Calculated properties

When triclinic BaO₆H₄ (P1) is calculated with r²SCAN, the electron effective mass along a direction 14° from [111̄] is 0.61 m0, the electron effective mass along a direction 10° from [11̄0] is 1.3 m0 and the electron effective mass along a direction 22° from [111] is 3.0 m0. When orthorhombic Ca₂CmO₄ (Pbam) is calculated with r²SCAN, the electron effective mass along the b axis is 1.7 m0, the electron effective mass along the c axis is 3.7 m0 and the electron mass parallel to the a-axis is 5.7 m0.